First-principles data

Na2BaGeTe4 (No. 121)
functional: r2SCAN+rVV10
electron density of states mass: 0.32 m_e
effective density of conduction states at 300 K: 4.5e+18 per cm³
distance to the next conduction band: 2.29 eV
hole mass: 0.63 m_e
hole density of states mass: 0.68 m_e
effective density of valence states at 300 K: 1.4e+19 per cm³

monoclinic BaCO<sub>3</sub> (No. 12)
functional: r2SCAN
electron density of states mass: 0.93 m_e
effective density of conduction states at 300 K: 2.2e+19 per cm³
distance to the next conduction band: 0.76 eV
hole mass: 3.4 m_e
hole density of states mass: 6.9 m_e
effective density of valence states at 300 K: 4.5e+20 per cm³

orthorhombic YbBr<sub>2</sub> (No. 58)
functional: r2SCAN+rVV10
electron density of states mass: 0.55 m_e
effective density of conduction states at 300 K: 1e+19 per cm³
distance to the next conduction band: 0.00 eV
hole mass: 48 m_e
hole density of states mass: 38 m_e
effective density of valence states at 300 K: 5.8e+21 per cm³

orthorhombic AgRhSnS<sub>4</sub> (No. 74)
functional: r2SCAN
electron density of states mass: 0.39 m_e
effective density of conduction states at 300 K: 6.2e+18 per cm³
distance to the next conduction band: 0.29 eV
hole mass: 0.95 m_e
hole density of states mass: 2.1 m_e
effective density of valence states at 300 K: 7.5e+19 per cm³

orthorhombic Ge<sub>2</sub>ON<sub>2</sub> (No. 36)
functional: r2SCAN
electron density of states mass: 0.32 m_e
effective density of conduction states at 300 K: 4.5e+18 per cm³
distance to the next conduction band: 1.37 eV
hole mass: 3.8 m_e
hole density of states mass: 4.6 m_e
effective density of valence states at 300 K: 2.4e+20 per cm³

Rb2Rh2US6 (No. 12)
functional: r2SCAN
electron density of states mass: 2.2 m_e
effective density of conduction states at 300 K: 8e+19 per cm³
distance to the next conduction band of its spin: 0.28 eV
hole mass: 22 m_e
hole density of states mass: 16 m_e
effective density of valence states at 300 K: 1.5e+21 per cm³

triclinic K<sub>2</sub>MnSe<sub>2</sub>S (No. 2)
functional: r2SCAN+rVV10
electron density of states mass: 8.4 m_e
effective density of conduction states at 300 K: 6.1e+20 per cm³
distance to the next conduction band of its spin: 0.01 eV
hole mass: 7.7 m_e
hole density of states mass: 8.7 m_e
effective density of valence states at 300 K: 6.4e+20 per cm³

Li2CdGeO4 (Pmn21)
functional: r2SCAN
electron density of states mass: 0.37 m_e
effective density of conduction states at 300 K: 5.6e+18 per cm³
distance to the next conduction band: 2.66 eV
hole mass: 2.6 m_e
hole density of states mass: 6.6 m_e
effective density of valence states at 300 K: 4.2e+20 per cm³

monoclinic KAgZnCl<sub>4</sub> (No. 11)
functional: r2SCAN+rVV10
electron density of states mass: 0.42 m_e
effective density of conduction states at 300 K: 6.8e+18 per cm³
distance to the next conduction band: 1.30 eV
hole mass: 9.2 m_e
hole density of states mass: 8.7 m_e
effective density of valence states at 300 K: 6.4e+20 per cm³

orthorhombic MgMn<sub>2</sub>V<sub>2</sub>O<sub>8</sub> (No. 38)
functional: r2SCAN+U
electron density of states mass: 3.8 m_e
effective density of conduction states at 300 K: 1.8e+20 per cm³
distance to the next conduction band of its spin: 0.05 eV
hole mass: 15 m_e
hole density of states mass: 13 m_e
effective density of valence states at 300 K: 1.2e+21 per cm³

cubic Cs<sub>4</sub>SrNp<sub>3</sub>O<sub>12</sub> (No. 229)
functional: r2SCAN
electron density of states mass: 6.7 m_e
effective density of conduction states at 300 K: 4.4e+20 per cm³
distance to the next conduction band of its spin: 0.00 eV
hole density of states mass: 44 m_e
effective density of valence states at 300 K: 7.2e+21 per cm³
distance to the next valence band of its spin: 0.00 eV

cubic MnZrF<sub>6</sub>
functional: r2SCAN+U
electron density of states mass: 14 m_e
effective density of conduction states at 300 K: 1.3e+21 per cm³
distance to the next conduction band of its spin: 0.00 eV
hole mass: 33 m_e
hole density of states mass: 25 m_e
effective density of valence states at 300 K: 3.1e+21 per cm³

CH4BaN6O4 (P-1)
functional: r2SCAN+rVV10
electron density of states mass: 10 m_e
effective density of conduction states at 300 K: 8.1e+20 per cm³
distance to the next conduction band: 0.03 eV
hole mass: 16 m_e
hole density of states mass: 16 m_e
effective density of valence states at 300 K: 1.6e+21 per cm³

orthorhombic Ba<sub>2</sub>CdP<sub>2</sub> (No. 36)
functional: r2SCAN+rVV10
electron density of states mass: 0.26 m_e
effective density of conduction states at 300 K: 3.4e+18 per cm³
distance to the next conduction band: 0.53 eV
hole mass: 0.55 m_e
hole density of states mass: 0.61 m_e
effective density of valence states at 300 K: 1.2e+19 per cm³

monoclinic Cs<sub>3</sub>CePu<sub>2</sub>Se<sub>6</sub> (No. 12)
functional: r2SCAN+rVV10
electron density of states mass: 9.4 m_e
effective density of conduction states at 300 K: 7.2e+20 per cm³
distance to the next conduction band of its spin: 0.01 eV
distance to the conduction bottom of the other spin: 0.75 eV
hole density of states mass: 17 m_e
effective density of valence states at 300 K: 1.8e+21 per cm³

C16H32CoN6O14 (P-1)
functional: r2SCAN+rVV10
electron density of states mass: 12 m_e
effective density of conduction states at 300 K: 1.1e+21 per cm³
distance to the next conduction band of its spin: 0.47 eV
distance to the conduction bottom of the other spin: 0.49 eV
hole density of states mass: 13 m_e
effective density of valence states at 300 K: 1.1e+21 per cm³

triclinic C<sub>6</sub>H<sub>12</sub>N<sub>2</sub>O<sub>3</sub> (No. 2)
functional: r2SCAN+rVV10
electron density of states mass: 9.5 m_e
effective density of conduction states at 300 K: 7.3e+20 per cm³
distance to the next conduction band: 0.05 eV
hole mass: 4.7 m_e
hole density of states mass: 6.4 m_e
effective density of valence states at 300 K: 4e+20 per cm³

ZrSnCl6 (P-31c)
functional: r2SCAN+rVV10
electron density of states mass: 25 m_e
effective density of conduction states at 300 K: 3.2e+21 per cm³
distance to the next conduction band: 0.00 eV
hole mass: 3.6 m_e
hole density of states mass: 7.2 m_e
effective density of valence states at 300 K: 4.9e+20 per cm³

C9H5BrO2 (P21)
functional: r2SCAN+rVV10
electron density of states mass: 5.6 m_e
effective density of conduction states at 300 K: 3.3e+20 per cm³
distance to the next conduction band: 0.00 eV
hole mass: 22 m_e
hole density of states mass: 15 m_e
effective density of valence states at 300 K: 1.4e+21 per cm³

monoclinic InGa<sub>2</sub>PaBr<sub>8</sub> (No. 10)
functional: r2SCAN+rVV10
electron density of states mass: 27 m_e
effective density of conduction states at 300 K: 3.5e+21 per cm³
distance to the next conduction band: 0.17 eV
hole mass: 1.9 m_e
hole mass within layers: 1.9 m_e
hole density of states mass: 2.2 m_e

hexagonal YGaO<sub>3</sub> (No. 185)
functional: r2SCAN
electron density of states mass: 0.41 m_e
effective density of conduction states at 300 K: 6.6e+18 per cm³
distance to the next conduction band: 0.94 eV
hole mass: 3.8 m_e
hole density of states mass: 13 m_e
effective density of valence states at 300 K: 1.2e+21 per cm³

monoclinic Rb<sub>2</sub>TbDyS<sub>4</sub> (No. 10)
functional: r2SCAN+rVV10
electron density of states mass: 1.3 m_e
effective density of conduction states at 300 K: 3.6e+19 per cm³
distance to the next conduction band: 0.00 eV
hole mass: 0.88 m_e
hole density of states mass: 1.7 m_e
effective density of valence states at 300 K: 5.8e+19 per cm³

trigonal Cs<sub>2</sub>Gd<sub>2</sub>SeS<sub>3</sub> (No. 156)
functional: r2SCAN+rVV10
electron density of states mass: 1.0 m_e
effective density of conduction states at 300 K: 2.5e+19 per cm³
distance to the next conduction band of its spin: 0.00 eV
hole mass: 1.1 m_e
hole density of states mass: 2.3 m_e
effective density of valence states at 300 K: 8.7e+19 per cm³

trigonal KLiCu<sub>2</sub>Se<sub>2</sub> (No. 164)
functional: r2SCAN
electron density of states mass: 0.16 m_e
effective density of conduction states at 300 K: 1.6e+18 per cm³
distance to the next conduction band: 0.35 eV
hole mass: 0.53 m_e
hole density of states mass: 1.4 m_e
effective density of valence states at 300 K: 4e+19 per cm³

Tl2AuBr4 (P4/mmm)
functional: r2SCAN+rVV10
electron density of states mass: 8.0 m_e
effective density of conduction states at 300 K: 5.7e+20 per cm³
distance to the next conduction band of its spin: 1.93 eV
hole mass: 2.2 m_e
hole density of states mass: 6.7 m_e
effective density of valence states at 300 K: 4.4e+20 per cm³

monoclinic Rb<sub>2</sub>CuAsO<sub>4</sub> (No. 11)
functional: r2SCAN
electron density of states mass: 0.66 m_e
effective density of conduction states at 300 K: 1.3e+19 per cm³
distance to the next conduction band: 1.14 eV
hole mass: 1.8 m_e
hole density of states mass: 7.0 m_e
effective density of valence states at 300 K: 4.7e+20 per cm³

tetragonal Aurivillius-phase BaBi<sub>4</sub>Ti<sub>4</sub>O<sub>15</sub>
functional: r2SCAN
electron density of states mass: 2.0 m_e
effective density of conduction states at 300 K: 7e+19 per cm³
distance to the next conduction band: 0.00 eV
hole mass: 1.7 m_e
hole density of states mass: 2.4 m_e
effective density of valence states at 300 K: 9.2e+19 per cm³

orthorhombic SrZrO<sub>3</sub> (No. 63)
functional: r2SCAN
electron density of states mass: 0.87 m_e
effective density of conduction states at 300 K: 2e+19 per cm³
distance to the next conduction band: 0.09 eV
hole mass: 2.6 m_e
hole density of states mass: 4.7 m_e
effective density of valence states at 300 K: 2.6e+20 per cm³

monoclinic TlRh(SO<sub>4</sub>)<sub>2</sub> (No. 12)
functional: r2SCAN
electron density of states mass: 4.0 m_e
effective density of conduction states at 300 K: 2e+20 per cm³
distance to the next conduction band: 0.49 eV
hole mass: 2.7 m_e
hole density of states mass: 7.0 m_e
effective density of valence states at 300 K: 4.7e+20 per cm³

orthorhombic Ca<sub>2</sub>(AsO<sub>4</sub>)Cl (No. 57)
functional: r2SCAN
electron density of states mass: 0.51 m_e
effective density of conduction states at 300 K: 9.1e+18 per cm³
distance to the next conduction band: 0.91 eV
hole mass: 2.1 m_e
hole density of states mass: 6.3 m_e
effective density of valence states at 300 K: 4e+20 per cm³

Mg2GaPN4 (Pmn21)
functional: r2SCAN
electron density of states mass: 0.34 m_e
effective density of conduction states at 300 K: 4.9e+18 per cm³
distance to the next conduction band: 1.36 eV
hole mass: 1.8 m_e
hole density of states mass: 3.5 m_e
effective density of valence states at 300 K: 1.7e+20 per cm³

monoclinic CsCu(SO<sub>4</sub>)<sub>2</sub> (No. 12)
functional: r2SCAN
electron density of states mass: 7.4 m_e
effective density of conduction states at 300 K: 5e+20 per cm³
distance to the next conduction band of its spin: 0.10 eV
hole mass: 4.1 m_e
hole density of states mass: 5.1 m_e
effective density of valence states at 300 K: 2.9e+20 per cm³